compound & symmetry & method & result \\
\hline
Ga8Ni3Zr3 & C2/m, monoclinic & r²SCAN & plasma frequency 2.70 eV; √⟨v_F²⟩ 2.62 ×10⁵ m/s; product of electrical resistivity ρ and carrier mean free path λ 20.4 ×10⁻¹⁶ Ω m²; ħω_p,min 2.20 eV; maximum plasma frequency 2.98 eV; resistivity–mean free path product along the best axis 17.7 ×10⁻¹⁶ Ω m² \\
AuMgPtZn & F-43m, cubic & r²SCAN & plasma frequency 8.41 eV; √⟨v_F²⟩ 12.1 ×10⁵ m/s; product of electrical resistivity ρ and carrier mean free path λ 8.48 ×10⁻¹⁶ Ω m² \\
BaCaGaPt & Amm2, orthorhombic & r²SCAN & plasma frequency 3.58 eV; √⟨v_F²⟩ 5.15 ×10⁵ m/s; product of electrical resistivity ρ and carrier mean free path λ 20.9 ×10⁻¹⁶ Ω m²; ħω_p,min 2.30 eV; maximum plasma frequency 4.63 eV; resistivity–mean free path product along the best axis 12.8 ×10⁻¹⁶ Ω m² \\
Ba3MgSe8Y3 & R-3m, rhombohedral & r²SCAN+rVV10 & plasma frequency 2.23 eV; √⟨v_F²⟩ 5.07 ×10⁵ m/s; product of electrical resistivity ρ and carrier mean free path λ 50.0 ×10⁻¹⁶ Ω m²; ħω_p,min 2.21 eV; maximum plasma frequency 2.24 eV; resistivity–mean free path product along the best axis 49.9 ×10⁻¹⁶ Ω m² \\
BaIn3Rh & Pnma, orthorhombic & r²SCAN & plasma frequency 3.33 eV; √⟨v_F²⟩ 4.71 ×10⁵ m/s; product of electrical resistivity ρ and carrier mean free path λ 22.0 ×10⁻¹⁶ Ω m²; ħω_p,min 2.89 eV; maximum plasma frequency 4.07 eV; resistivity–mean free path product along the best axis 14.9 ×10⁻¹⁶ Ω m² \\
CTeZr3 & Cmcm, orthorhombic & r²SCAN & plasma frequency 2.56 eV; √⟨v_F²⟩ 4.13 ×10⁵ m/s; product of electrical resistivity ρ and carrier mean free path λ 32.2 ×10⁻¹⁶ Ω m²; ħω_p,min 1.99 eV; maximum plasma frequency 2.90 eV; resistivity–mean free path product along the best axis 24.7 ×10⁻¹⁶ Ω m² \\
ScGe (scandium monogermanide) & Cmcm, orthorhombic & r²SCAN & plasma frequency 3.45 eV; √⟨v_F²⟩ 4.04 ×10⁵ m/s; product of electrical resistivity ρ and carrier mean free path λ 18.8 ×10⁻¹⁶ Ω m²; ħω_p,min 2.75 eV; maximum plasma frequency 4.24 eV; resistivity–mean free path product along the best axis 14.2 ×10⁻¹⁶ Ω m² \\
Ga4La2Ni3Rh & P-4m2, tetragonal & r²SCAN & plasma frequency 3.86 eV; √⟨v_F²⟩ 4.09 ×10⁵ m/s; product of electrical resistivity ρ and carrier mean free path λ 14.2 ×10⁻¹⁶ Ω m²; ħω_p,min 2.62 eV; maximum plasma frequency 4.35 eV; resistivity–mean free path product along the best axis 11.1 ×10⁻¹⁶ Ω m² \\
Pt3Ag7 & Amm2 & r²SCAN & plasma frequency 5.01 eV; √⟨v_F²⟩ 7.68 ×10⁵ m/s; product of electrical resistivity ρ and carrier mean free path λ 15.9 ×10⁻¹⁶ Ω m²; ħω_p,min 4.61 eV; maximum plasma frequency 5.53 eV; resistivity–mean free path product along the best axis 13.1 ×10⁻¹⁶ Ω m² \\
Cu2PSiSr & I4mm, tetragonal & r²SCAN & plasma frequency 4.52 eV; √⟨v_F²⟩ 7.67 ×10⁵ m/s; product of electrical resistivity ρ and carrier mean free path λ 18.9 ×10⁻¹⁶ Ω m²; ħω_p,min 4.11 eV; maximum plasma frequency 4.72 eV; resistivity–mean free path product along the best axis 18.1 ×10⁻¹⁶ Ω m² \\
AgAuNb2Se4 & P-3m1, trigonal & r²SCAN & plasma frequency 1.14 eV; √⟨v_F²⟩ 2.82 ×10⁵ m/s; product of electrical resistivity ρ and carrier mean free path λ 114 ×10⁻¹⁶ Ω m²; ħω_p,min 1.12 eV; maximum plasma frequency 1.16 eV; resistivity–mean free path product along the best axis 100 ×10⁻¹⁶ Ω m² \\
Zr2S3 & P21/m & r²SCAN & plasma frequency 0.80 eV; √⟨v_F²⟩ 1.73 ×10⁵ m/s; product of electrical resistivity ρ and carrier mean free path λ 139 ×10⁻¹⁶ Ω m²; ħω_p,min 0.66 eV; maximum plasma frequency 0.92 eV; resistivity–mean free path product along the best axis 109 ×10⁻¹⁶ Ω m² \\